Compound & Symmetry & Method & Result \\
\hline
RuAl2 & P4/mmm & DFT-LDA & volume of the conventional unit cell (3 atoms) 49.11 Å³; volume per atom 16.37 Å³ \\
Na2CuV2O4F6·2H2O & P21/c & DFT (r2SCAN) & volume of the conventional unit cell (42 atoms) 434.7 Å³ \\
C5H6ClN3O & Pnma & r2SCAN+rVV10 & volume of the conventional unit cell (Z = 4) 658.6 Å³; volume per atom 10.29 Å³ \\
trigonal Te & P3121 & PBE+D3 & volume of the conventional unit cell 100.2 Å³; number of atoms in the cell 3 \\
ZnTe & - & hybrid DFT (HSE06) & volume of the conventional unit cell 232.3 Å³; number of atoms in the cell 8 \\
C12H10AgN5O3 & P-1 & r2SCAN+rVV10 & volume of the conventional unit cell 603.9 Å³; number of atoms in the cell 62; volume per atom 9.740 Å³ \\
Ga5AlP6 & Cm & PET-OMat-S (machine-learned potential) & volume of the conventional unit cell 501.6 Å³; number of atoms in the cell 24; volume per atom 20.90 Å³ \\
L10 CoPt & P4/mmm & EAM (force field) & volume of the conventional unit cell 25.77 Å³; number of formula units Z 1 \\
P4SeS & P-1 & r2SCAN+D3(BJ) & volume of the conventional unit cell 274.1 Å³; number of formula units Z 2 \\
LaPrH2Cl4 & P-6m2 & r2SCAN+rVV10 & volume of the conventional unit cell 177.9 Å³; number of atoms in the cell 8 \\
Be2GeO4 & I-4 & DFT (r2SCAN) & volume of the conventional unit cell (Z = 2) 127.8 Å³; volume per atom 9.130 Å³ \\
rock-salt CsH & Fm-3m & PBE+D4 & volume of the conventional unit cell 252.0 Å³; number of atoms in the cell 8; volume per atom 31.51 Å³ \\
LiAgNb2N3F3 & C2 & DFT (PBEsol) & volume of the conventional unit cell 257.7 Å³; number of atoms in the cell 20 \\
Ca2ZrN2 & R-3m & r2SCAN+rVV10 & volume of the conventional unit cell (hexagonal axes) 258.4 Å³; number of formula units Z 3 \\
Bi4Cu4W7O29(SeO3) & P1 & hybrid DFT (HSE06) & volume of the conventional unit cell 649.0 Å³; number of atoms in the cell 48 \\
In2Al4PSb5 & Cm & hybrid DFT (HSE06) & volume of the conventional unit cell 708.9 Å³; number of atoms in the cell 24; volume per atom 29.54 Å³ \\